Computed values

At the DFT (r2SCAN) level, rhombohedral KVO<sub>2</sub> in R-3m shows a conventional cell volume (hexagonal axes, Z = 3) of 146.3 Å³.
At the DFT (r2SCAN) level, orthorhombic Ta<sub>2</sub>W<sub>3</sub>Pb in Cmmm shows a volume of the unit cell of 211.2 Å³ and a number of atoms in the cell of 12.